## Bi₃InO₇ in #20, holes
r²SCAN+SOC results
remark: The undoped crystal's own electrons and holes change the coefficient by 10 μV/K or more up to 10¹⁹ per cm³ at 300 K, up to 10²⁰ at 600 K and up to 10²¹ at 900 K, and the second set's often at heavier doping and lower temperature too. Those values, of which some even have their sign reversed, hang on the gap, and on giving electrons and holes the same relaxation time. r2SCAN usually makes a gap too narrow. HSE06 gives these bands a gap of 0.39 eV
S (600 K, doping 1e+18 cm⁻³): -37 μV K⁻¹
S (600 K, doping 1e+19 cm⁻³): -25 μV K⁻¹
S (600 K, doping 1e+20 cm⁻³): 95 μV K⁻¹
S (600 K, doping 1e+21 cm⁻³): 188 μV K⁻¹

## SrIn2N2 in P63/mmc, holes
HSE06+SOC results
S (600 K, doping 1e+18 cm⁻³): 567 μV K⁻¹
S (600 K, doping 1e+19 cm⁻³): 370 μV K⁻¹
S (600 K, doping 1e+20 cm⁻³): 179 μV K⁻¹

## Ba₂P₇Cl in #11, holes
HSE06+SOC results
S (600 K, doping 1e+18 cm⁻³): 633 μV K⁻¹
S (600 K, doping 1e+19 cm⁻³): 435 μV K⁻¹
S (600 K, doping 1e+20 cm⁻³): 243 μV K⁻¹
S (600 K, doping 1e+21 cm⁻³): 72 μV K⁻¹

## Ag₅ScF₈ in #5, holes
HSE06+SOC results
remark: The holes are so heavy that they may hop rather than move in bands, which the calculation assumes
S (600 K, doping 1e+18 cm⁻³): 814 μV K⁻¹
S (600 K, doping 1e+19 cm⁻³): 616 μV K⁻¹
S (600 K, doping 1e+20 cm⁻³): 418 μV K⁻¹
S (600 K, doping 1e+21 cm⁻³): 220 μV K⁻¹

## α-zinc orthovanadate, electrons
HSE06+SOC results
S (600 K, doping 1e+18 cm⁻³): -796 μV K⁻¹
S (600 K, doping 1e+19 cm⁻³): -598 μV K⁻¹
S (600 K, doping 1e+20 cm⁻³): -400 μV K⁻¹
S (600 K, doping 1e+21 cm⁻³): -203 μV K⁻¹

## SrZrF6 in Cmme, holes
HSE06+SOC results
S (600 K, doping 1e+18 cm⁻³): 794 μV K⁻¹
S (600 K, doping 1e+19 cm⁻³): 596 μV K⁻¹
S (600 K, doping 1e+20 cm⁻³): 398 μV K⁻¹
S (600 K, doping 1e+21 cm⁻³): 207 μV K⁻¹

## Ag2Cr2O7 in P-1, holes
r²SCAN+SOC results
remark: The undoped crystal's own electrons and holes change the coefficient by 10 μV/K or more up to 10¹⁸ per cm³ at 900 K, and the second set's often at heavier doping and lower temperature too. Those values hang on the gap, and on giving electrons and holes the same relaxation time. r2SCAN usually makes a gap too narrow. HSE06 gives these bands a gap of 2.42 eV
S (600 K, doping 1e+18 cm⁻³): 763 μV K⁻¹
S (600 K, doping 1e+19 cm⁻³): 565 μV K⁻¹
S (600 K, doping 1e+20 cm⁻³): 367 μV K⁻¹
S (600 K, doping 1e+21 cm⁻³): 173 μV K⁻¹

## TaCoGe in #62, electrons
r²SCAN+SOC results
remark: The undoped crystal's own electrons and holes change the coefficient by 10 μV/K or more up to 10²¹ per cm³ at 300 K, up to 10²¹ at 600 K and up to 10²¹ at 900 K, and the second set's often at heavier doping and lower temperature too. Those values, of which some even have their sign reversed, hang on the overlap, and on giving electrons and holes the same relaxation time. HSE06 gives these bands no gap
S (600 K, doping 1e+18 cm⁻³): -9 μV K⁻¹
S (600 K, doping 1e+19 cm⁻³): -9 μV K⁻¹
S (600 K, doping 1e+20 cm⁻³): -12 μV K⁻¹
S (600 K, doping 1e+21 cm⁻³): -37 μV K⁻¹

## tungsten sulfoselenide in #187, holes
HSE06+SOC results
S (600 K, doping 1e+18 cm⁻³): 542 μV K⁻¹
S (600 K, doping 1e+19 cm⁻³): 345 μV K⁻¹
S (600 K, doping 1e+20 cm⁻³): 160 μV K⁻¹
S (600 K, doping 1e+21 cm⁻³): 46 μV K⁻¹

## LiIrSn₄ in #140, electrons
r²SCAN+SOC results
remark: The undoped crystal's own electrons and holes change the coefficient by 10 μV/K or more up to 10²¹ per cm³ at 300 K, up to 10²¹ at 600 K and up to 10²¹ at 900 K, and the second set's often at heavier doping and lower temperature too. Those values hang on the overlap, and on giving electrons and holes the same relaxation time. HSE06 gives these bands no gap
S (600 K, doping 1e+18 cm⁻³): -19 μV K⁻¹
S (600 K, doping 1e+19 cm⁻³): -19 μV K⁻¹
S (600 K, doping 1e+20 cm⁻³): -23 μV K⁻¹
S (600 K, doping 1e+21 cm⁻³): -37 μV K⁻¹

## GaAlTe₃ in #9, holes
HSE06+SOC results
S (600 K, doping 1e+18 cm⁻³): 536 μV K⁻¹
S (600 K, doping 1e+19 cm⁻³): 342 μV K⁻¹
S (600 K, doping 1e+20 cm⁻³): 175 μV K⁻¹
S (600 K, doping 1e+21 cm⁻³): 69 μV K⁻¹

## zirconium triselenide in #11, holes
HSE06+SOC results
S (600 K, doping 1e+18 cm⁻³): 593 μV K⁻¹
S (600 K, doping 1e+19 cm⁻³): 396 μV K⁻¹
S (600 K, doping 1e+20 cm⁻³): 206 μV K⁻¹
S (600 K, doping 1e+21 cm⁻³): 70 μV K⁻¹